Computed values

formula, space group, case, method, remark, result
MnZrS3, P21/m, -, r2SCAN, -, electron mass (along b) 0.59 m_e; electron mass (at 19° from [101]) 0.77 m_e; electron mass (at 18° from [10−1]) 2.1 m_e
orthorhombic Cu2GeSe3 (010) surface, Imm2, -, r2SCAN, "on (010), nearest to Se", barrier to splitting gaseous H2 in r2SCAN 1.62 eV; transition-state energy for splitting H2 in r2SCAN 1.62 eV
rhombohedral Ge6SiC, R3m, under uniaxial strain of +0.5% in the [0001] direction, PBEsol, -, lowest optical phonon at the zone centre (negative if imaginary) 53.93 cm⁻¹
Mo2WRu3Ni6, C2/m, -1.2% biaxial strain in the (001) plane, PET-OMat-S (machine-learned potential), -, lowest optical phonon at the zone centre (negative if imaginary) 83.44 cm⁻¹
tetragonal tantalum iron silicide Ta4Fe4Si7, I4/mmm, -, r2SCAN, -, rms displacement along one axis at 0 K (Ta) 0.028 Å; rms displacement along one axis at 0 K (Fe) 0.036 Å; rms displacement along one axis at 0 K (Si) 0.045 Å
pure-silica chabazite (SiO2), R-3m, -, r2SCAN, -, "rms displacement at 298 K (Si, c) 0.097 Å; rms displacement at 298 K (Si, perpendicular to c) 0.086 Å; rms displacement at 298 K (O, c) 0.150 Å; rms displacement at 298 K (O, perpendicular to c) 0.137 Å"
orthorhombic intermetallic Rh2Ir, Immm, Ir-193 Moessbauer spectrometry, r2SCAN, -, isomer shift against Ir metal (Ir) 0.62 mm/s
Au(110)–single-layer MoSe2 interface, -, -, r²SCAN+rVV10 with HSE06 band edges, "this method failed a lab check: a barrier's change between two contacts, against spectra", electron barrier 0.57 eV; hole barrier 1.235 eV